{"compound": "Fe5Ni6Ga", "space_group": "C2/m, No. 12", "method": "r²SCAN", "remark": "another spin order may be lower", "total magnetic moment per formula unit [μB]": 18.18}
{"compound": "Co2AgPd", "space_group": "P2_1/m, No. 11", "method": "EV93", "remark": "another spin order may be lower", "total magnetic moment per formula unit [μB]": 3.77}
{"compound": "CoIr3Ni", "space_group": "Cm, No. 8", "method": "r²SCAN", "remark": "another spin order may be lower", "total magnetic moment per formula unit [μB]": 2.78}
{"compound": "Ba3La2Sc5O13", "space_group": "P4/mmm, No. 123", "method": "r²SCAN", "total magnetic moment per formula unit [μB]": 0.00}
{"compound": "Y2BiAs", "space_group": "Fd-3m, No. 227", "method": "r²SCAN", "total magnetic moment per formula unit [μB]": 0.00}
{"compound": "PuCo2B2", "space_group": "I4/mmm", "method": "PBEsol", "total magnetic moment per formula unit [μB]": 4.79}
{"compound": "CsScV2O7", "space_group": "Pmc2_1, No. 26", "method": "PBE+U", "total magnetic moment per formula unit [μB]": 0.00}
{"compound": "WO3", "space_group": "P2_1/c, No. 14", "method": "r²SCAN", "total magnetic moment per formula unit [μB]": 0.00}